Calculated properties

DFT-PBEsol run on ordered SiTe1.5S0.5 in C2, #5 finished: bulk modulus = 18 GPa
PET-OMat-S (machine-learned potential) run on Pt3Si2Zr in P6/mmm, #191 finished: bulk modulus = 186 GPa
DFT-r2SCAN run on AgAu4Ga3La2 in P-4m2, #115 finished: bulk modulus = 97 GPa
DFT-r2SCAN run on Al2TiV in P4/mmm, #123 finished: bulk modulus = 114 GPa
DFT-r2SCAN run on Mg4Ru4Y5 in I4/mmm, #139 finished: bulk modulus = 66 GPa
DFT-r2SCAN run on BaGeSrZn in F-43m, #216 finished: bulk modulus = 32 GPa
DFT-r2SCAN run on Ba3Mn3N5 in P-1, #2 finished: bulk modulus = 75 GPa
PET-MAD-S 1.6 (machine-learned potential) run on Ge4SeTe3 in Pm finished: bulk modulus = 31 GPa